{"formula": "Mg5Hf9N14", "sg": "C2/m, No. 12", "xc": "r2SCAN, from the optical spectrum", "ωp,intra [eV]": 4.50}